DFT results

RbTaOBr$_{4}$ [C2, monoclinic] by DFT (LDA) → unit cell volume 361.6 Å³, number of atoms in the cell 14